DFT results

r2SCAN with spin–orbit coupling gives rhombohedral Br6InLiPb2 (space group R3) a r²SCAN energy gap with spin-orbit interaction of 1.70 eV.
r2SCAN with spin–orbit coupling predicts that Sn3S4 (space group C2/m) has a r²SCAN energy gap with spin-orbit interaction of 0.47 eV.
r2SCAN with spin–orbit coupling gives monoclinic C7H4Ag2O6S (space group C2/c) a r²SCAN energy gap with spin-orbit interaction of 2.90 eV.
r2SCAN with spin–orbit coupling predicts that monoclinic H9Li2Re (space group Cm) has a r²SCAN energy gap with spin-orbit interaction of 4.89 eV.
r2SCAN with spin–orbit coupling predicts that C16H8O3 (space group P-1) has a r²SCAN energy gap with spin-orbit interaction of 2.12 eV.
r2SCAN with spin–orbit coupling gives BeS (space group P63mc) a r²SCAN energy gap with spin-orbit interaction of 3.62 eV. Experiment gives BeS (F-43m) a band gap of 5.5 eV.
r2SCAN with spin–orbit coupling predicts that Ba2Sr2Bi2Se (space group I4/mmm) has a r²SCAN energy gap with spin-orbit interaction of 0.42 eV.
r2SCAN with spin–orbit coupling gives monoclinic C12H8F2N2 (space group P21/c) a r²SCAN energy gap with spin-orbit interaction of 2.15 eV.
r2SCAN with spin–orbit coupling predicts that orthorhombic Ag2AsBiS4 (space group Imma) has a r²SCAN energy gap with spin-orbit interaction of 0.18 eV.
r2SCAN with spin–orbit coupling gives La3GaTe6 (space group Cmc21) a r²SCAN energy gap with spin-orbit interaction of 1.03 eV.
r2SCAN with spin–orbit coupling gives trigonal Li2Se2Zn (space group P3m1) a r²SCAN energy gap with spin-orbit interaction of 1.97 eV.
r2SCAN with spin–orbit coupling gives monoclinic BaGaLaSe4 (space group P21/m) a r²SCAN energy gap with spin-orbit interaction of 1.56 eV.